Computed values

Mg2 Sn1 Te4 Tl2 in #12 was studied in r2SCAN, where its volume equals 34.0 Å³/atom.

Li3 Mg2 S6 Sb1 in #12 was studied in r2SCAN, where its volume equals 18.0 Å³/atom.